Simulation summary

| Compound | Symmetry | Method | Result | measured |
|---|---|---|---|---|
| orthorhombic V3NiP2 | Pmc21, orthorhombic | DFT (r2SCAN) | energy above hull 53 meV/atom; cohesive energy 5.04 eV/atom; states at Fermi level 0.62 per eV per atom; unenhanced Sommerfeld coefficient 8.76 mJ/(mol K²); density 6.22 g/cm³ | - |
| Ag5Ga3 | Immm | DFT (r2SCAN) | energy above hull 60 meV/atom; cohesive energy 2.81 eV/atom; states at Fermi level 0.21 per eV per atom; unenhanced Sommerfeld coefficient 4.08 mJ/(mol K²); density 9.06 g/cm³ | - |
| orthorhombic BaGaBi3 | Pmn21, orthorhombic | r²SCAN+rVV10 | energy above hull 144 meV/atom; cohesive energy 2.95 eV/atom; states at Fermi level 0.51 per eV per atom; unenhanced Sommerfeld coefficient 6.05 mJ/(mol K²); density 8.30 g/cm³; formation energy with spin-orbit coupling -0.379 eV/atom | - |
| fcc Nd | Fm-3m, cubic | DFT (r2SCAN) | energy above hull 12 meV/atom; states at Fermi level 1.30 per eV per atom; unenhanced Sommerfeld coefficient 3.06 mJ/(mol K²); density 6.74 g/cm³ | Nd (P63/mmc): Sommerfeld coefficient 58 mJ/(mol K²) (low-temperature specific heat); Nd (hcp, P63/mmc): density 7 g/cm³ (293 K, X-ray) |
| rhombohedral Cu3Mn3O8 | R-3m, rhombohedral | r²SCAN+U | energy above hull 26 meV/atom; states at Fermi level 0.39 per eV per atom; unenhanced Sommerfeld coefficient 12.9 mJ/(mol K²); density 5.59 g/cm³ | - |
| monoclinic Ca8Pt2Ga | C2/m, monoclinic | DFT (r2SCAN) | energy above hull 77 meV/atom; cohesive energy 3.32 eV/atom; states at Fermi level 0.61 per eV per atom; unenhanced Sommerfeld coefficient 15.8 mJ/(mol K²); density 3.91 g/cm³; formation energy with spin-orbit coupling -0.495 eV/atom | - |
| monoclinic Fe2Ni5Pt4 | C2/m, monoclinic | DFT (r2SCAN) | energy above hull 63 meV/atom; cohesive energy 5.19 eV/atom; states at Fermi level 0.83 per eV per atom; unenhanced Sommerfeld coefficient 21.6 mJ/(mol K²); density 14.04 g/cm³; formation energy with spin-orbit coupling -0.160 eV/atom | - |
| monoclinic La2Ni2Ge2C | C2/m, monoclinic | DFT (r2SCAN) | energy above hull 62 meV/atom; cohesive energy 5.25 eV/atom; states at Fermi level 0.61 per eV per atom; unenhanced Sommerfeld coefficient 10.15 mJ/(mol K²); density 7.02 g/cm³ | - |
| Au5In4 | C2/m | DFT (r2SCAN) | energy above hull 115 meV/atom; cohesive energy 3.10 eV/atom; states at Fermi level 0.27 per eV per atom; unenhanced Sommerfeld coefficient 5.85 mJ/(mol K²); density 12.99 g/cm³; formation energy with spin-orbit coupling -0.130 eV/atom | - |
| tetragonal LaYRh4Ge4 | P4/mmm, tetragonal | DFT (r2SCAN) | energy above hull 1 meV/atom; cohesive energy 5.49 eV/atom; states at Fermi level 0.50 per eV per atom; unenhanced Sommerfeld coefficient 11.8 mJ/(mol K²); density 8.56 g/cm³ | - |
| Sc2IrPdAl4 | Amm2 | DFT (r2SCAN) | energy above hull 40 meV/atom; cohesive energy 5.06 eV/atom; states at Fermi level 0.53 per eV per atom; unenhanced Sommerfeld coefficient 10.08 mJ/(mol K²); density 5.98 g/cm³; formation energy with spin-orbit coupling -0.856 eV/atom | - |
| trigonal V3Fe8Al | P3m1, trigonal | DFT (r2SCAN) | energy above hull 147 meV/atom; cohesive energy 4.60 eV/atom; states at Fermi level 0.95 per eV per atom; unenhanced Sommerfeld coefficient 26.8 mJ/(mol K²); density 6.83 g/cm³ | - |
| V2CoPt6 | Fmmm | DFT (r2SCAN) | energy above hull 4 meV/atom; cohesive energy 5.82 eV/atom; states at Fermi level 0.67 per eV per atom; unenhanced Sommerfeld coefficient 14.13 mJ/(mol K²); density 17.07 g/cm³; formation energy with spin-orbit coupling -0.453 eV/atom | - |
| Hf3Mn4P4 | Immm | DFT (r2SCAN) | energy above hull 76 meV/atom; cohesive energy 5.05 eV/atom; states at Fermi level 0.55 per eV per atom; unenhanced Sommerfeld coefficient 14.3 mJ/(mol K²); density 9.34 g/cm³; formation energy with spin-orbit coupling -0.911 eV/atom | - |
| LaNiIr2 | R-3m | DFT (r2SCAN) | energy above hull 10 meV/atom; cohesive energy 6.29 eV/atom; states at Fermi level 0.65 per eV per atom; unenhanced Sommerfeld coefficient 6.12 mJ/(mol K²); density 13.94 g/cm³; formation energy with spin-orbit coupling -0.588 eV/atom | - |
| CaRu4P12 skutterudite | - | DFT (r2SCAN) | energy above hull 29 meV/atom; cohesive energy 4.67 eV/atom; states at Fermi level 0.20 per eV per atom; unenhanced Sommerfeld coefficient 8.2 mJ/(mol K²); density 5.18 g/cm³ | - |
| tetragonal Ca5Ni2Sb | I4/mcm, tetragonal | DFT (r2SCAN) | energy above hull 53 meV/atom; cohesive energy 3.19 eV/atom; states at Fermi level 0.51 per eV per atom; unenhanced Sommerfeld coefficient 9.52 mJ/(mol K²); density 3.38 g/cm³; formation energy with spin-orbit coupling -0.410 eV/atom | - |
| orthorhombic V2NiPd6 | Fmmm, orthorhombic | DFT (r2SCAN) | energy above hull 9 meV/atom; cohesive energy 4.53 eV/atom; states at Fermi level 0.70 per eV per atom; unenhanced Sommerfeld coefficient 14.76 mJ/(mol K²); density 10.46 g/cm³ | - |
| orthorhombic VNi5Ir6 | Immm, orthorhombic | DFT (r2SCAN) | energy above hull 83 meV/atom; cohesive energy 6.00 eV/atom; states at Fermi level 0.93 per eV per atom; unenhanced Sommerfeld coefficient 26.3 mJ/(mol K²); density 16.43 g/cm³; formation energy with spin-orbit coupling -0.123 eV/atom | - |
| orthorhombic Ti3V3Pd2 | Pmm2, orthorhombic | DFT (r2SCAN) | energy above hull 65 meV/atom; cohesive energy 4.79 eV/atom; states at Fermi level 0.68 per eV per atom; unenhanced Sommerfeld coefficient 12.80 mJ/(mol K²); density 7.10 g/cm³ | - |
| orthorhombic LaMgRuIn3 | Pmma, orthorhombic | DFT (r2SCAN) | energy above hull 0.0 meV/atom; cohesive energy 3.64 eV/atom; states at Fermi level 0.50 per eV per atom; unenhanced Sommerfeld coefficient 7.02 mJ/(mol K²); density 7.36 g/cm³ | - |
| PdPtAl | Pnma | DFT (r2SCAN) | energy above hull 19 meV/atom; cohesive energy 5.34 eV/atom; states at Fermi level 0.32 per eV per atom; unenhanced Sommerfeld coefficient 2.28 mJ/(mol K²); density 12.58 g/cm³; formation energy with spin-orbit coupling -0.858 eV/atom | - |
| monoclinic CeRuGeSi | P21/m, monoclinic | DFT (r2SCAN) | energy above hull 0.0 meV/atom; cohesive energy 5.59 eV/atom; states at Fermi level 0.52 per eV per atom; unenhanced Sommerfeld coefficient 4.92 mJ/(mol K²); density 7.42 g/cm³ | - |
| monoclinic RbLiGe | C2/m, monoclinic | r²SCAN+rVV10 | energy above hull 51 meV/atom; cohesive energy 2.42 eV/atom; states at Fermi level 0.11 per eV per atom; unenhanced Sommerfeld coefficient 0.78 mJ/(mol K²); density 2.59 g/cm³ | - |